DFT results

Crystal, Space group, Functional, Remark, Result
HfPdNiGa, F-43m, vdW-DF2, -, unit cell volume (Z = 4) 265.3 Å³; volume per atom 16.58 Å³
CsK2Br3, P-3m1, WC, -, unit cell volume (Z = 1) 233.2 Å³
TbYGeBr2, P3m1, r2SCAN+rVV10, -, unit cell volume (5 atoms) 144.1 Å³; volume per atom 28.82 Å³
La2Pd3CuGe4, P-4m2, r²SCAN, -, unit cell volume 192.2 Å³; number of formula units Z 1; volume per atom 19.22 Å³
TiP2O7, Pc, r2SCAN+rVV10, -, unit cell volume 1053 Å³; number of formula units Z 8
Si2C, C222_1, PET-OMAD-S (machine-learned potential), -, unit cell volume (Z = 8) 291.5 Å³
Cs2SiAsP, Ima2, PBEsol+D3(BJ), -, unit cell volume 626.0 Å³; number of formula units Z 4
HfMo2SiC4, P3m1, SevenNet-l3i5 (machine-learned potential), doubtful: it relaxed to a cell whose proportions differ from the given one's by over 8%, unit cell volume 104.9 Å³; number of formula units Z 1